DFT results

K2Tb2US6 (space group C2/m) by HSE06 (remark: 4f levels left out) -> computed direct band gap 2.81 eV
Na2Mn(CO3)2 (space group R-3) by r2SCAN+U -> convex hull distance ΔE_hull 0.0 meV/atom, crystallographic density Dx 3.05 g cm⁻³
SiO2 (space group Cc), O-site vacancy, site 4a at 0.44 0.44 0.02, in the growth that favours it most by r2SCAN with HSE06 band edges (remark: further charges may be stable; From another starting structure this defect rearranged the whole cell, so a lower form exists, its energies are upper limits, and its levels may be wrong) -> E_form (EF at midgap) 0.96 eV
CoGa3(001) surface (space group P42/mnm), no spin by r2SCAN+rVV10 -> surface energy per unit area 1.4 J m⁻²
(NH4)2ReI6 (space group P4/mnc) by r2SCAN+rVV10 -> minimum nitrogen–hydrogen bond distance d_min 1.03 Å, minimum rhenium–iodine bond distance d_min 2.73 Å
Ca3Pr5Zn4 (space group P4/mmm) by r2SCAN -> rigidity modulus 21 GPa, E 52 GPa
CaZn2Ge2 (space group I4/mmm) by r2SCAN -> perceptual lightness L* 78, color coordinate a* 2, color parameter b* -4, chroma C* 4
GaAl2N3 (space group I-4m2), +0.8% uniaxial strain along [100] by r2SCAN -> unit cell dimension c 13.15 Å, crystallographic density Dx 4.251 g cm⁻³, average nearest-neighbor distance 1.902 Å, shortest center-to-vertex distance in the Ga coordination polyhedron 1.949 Å, longest Ga–X distance (X = first-shell neighbor) 1.952 Å, mean transverse strain ε_trans -0.194 %
TaPtS3Se (space group P3m1) by LDA -> E_form -0.5 eV atom⁻¹
Nb2IrZn (space group Pmmm) by r2SCAN -> avg. Bader charge (Nb) 0.88 e, avg. Bader charge (Ir) -1.43 e, avg. Bader charge (Zn) -0.32 e
ScZrFeCu (space group F-43m) by r2SCAN + SOC -> scandium orbital moment m_orb for S ∥ a -0.003 μB, zirconium orbital moment m_orb for S ∥ a -0.007 μB, iron orbital moment m_orb for S ∥ a 0.032 μB
Sr2Pt2Ge (space group C2/c) by r2SCAN -> imaginary part of the interband dielectric function at 0.5 eV 35, imaginary part of the interband dielectric function at 0.75 eV 28, imaginary part of the interband dielectric function at 1 eV 21, imaginary part of the interband dielectric function at 1.25 eV 17, imaginary part of the interband dielectric function at 1.5 eV 16, imaginary part of the interband dielectric function at 2 eV 15
MgCdHgTe3 (space group Cm) by PET-MAD-S 1.6+D3(BJ) (machine-learned potential) (remark: without LO-TO splitting) -> top zone-centre optical mode 257 cm⁻¹
ScFe5Al7 (space group Imm2) by r2SCAN -> DOS at the Fermi level 0.35 per eV per atom
AuAsOS (space group P21) by r2SCAN -> band gap Eg neglecting spin-orbit coupling (r2SCAN) 2.29 eV
Y3TiBi5 (space group P63/mcm) by r2SCAN+rVV10 -> avg. Bader charge (Y) 1.61 e, avg. Bader charge (Ti) 1.15 e, avg. Bader charge (Bi) -1.20 e